1. rocksalt barium telluride (space group Fm-3m, no. 225): r2SCAN unit-cell volume 352.2 Å³, number of formula units Z 4
2. As2 Bi4 S1 Se3 (space group Cm, no. 8): PBEsol unit-cell volume 526.8 Å³, number of formula units Z 2
3. WIrZn (space group P4/nmm): r2SCAN unit-cell volume (Z = 2) 87.18 Å³
4. Zn16AuSi15O48 (space group P1): r2SCAN unit-cell volume (Z = 1) 896.0 Å³
5. Co3 Lu1 (space group R-3m, no. 166): PBE0 unit-cell volume (hexagonal axes) 540.7 Å³, number of formula units Z 9
6. As2 In4 N1 P1 (space group Pm, no. 6): PET-OMAD-S (machine-learned potential) unit-cell volume (Z = 1) 192.0 Å³
7. SnS (tin monosulfide) (space group P6_3/mmc, no. 194): PBEsol unit-cell volume (Z = 2) 95.69 Å³
8. Sb1 Sc1 Se2 Te1 (space group R3m, no. 160): MACE-MPA-0+D3(BJ) (machine-learned potential) unit-cell volume (hexagonal axes, Z = 3) 393.6 Å³
9. Cd6 Te7 Zn1 (space group R3m, no. 160): Stillinger-Weber (force field) unit-cell volume (hexagonal axes, Z = 3) 1389 Å³
10. half-Heusler LiMgSb: r2SCAN unit-cell volume (12 atoms) 289.2 Å³
11. ordered Ba0.5Sr0.5WO4 (space group I-4, no. 82): PBEsol unit-cell volume (24 atoms) 371.5 Å³
12. ordered MoGe0.5Si1.5 (space group Amm2, no. 38): LAK unit-cell volume 168.4 Å³, number of atoms in the cell 12
13. S5 Te1 Zn6 (space group R3, no. 146): Stillinger-Weber (force field) unit-cell volume (hexagonal axes, 36 atoms) 769.3 Å³, volume per atom 21.37 Å³
14. InGaZnO4 (IGZO) (space group R3m, no. 160): PBEsol unit-cell volume (hexagonal axes) 245.9 Å³, number of atoms in the cell 21, volume per atom 11.71 Å³
15. pyrochlore lutetium titanate: PBEsol unit-cell volume 989.0 Å³, number of formula units Z 8
16. Ti3Nb2CN4 (space group C2/m): r2SCAN unit-cell volume (Z = 2) 202.8 Å³